Simulation summary

At the r²SCAN level, CuCrTiS<sub>4</sub> in No. 46 shows an unsigned quadrupole coupling constant (QCC) of Cr of 4.14 MHz, a highest NQR transition frequency for Cr of 2.30 MHz, a main component V<sub>zz</sub> of the EFG tensor at Ti of 1.12 ×10²¹ V/m², an EFG asymmetry (Ti) of 0.26, an unsigned quadrupole coupling constant (QCC) of Ti of 6.69 MHz and a highest NQR transition frequency for Ti of 1.42 MHz.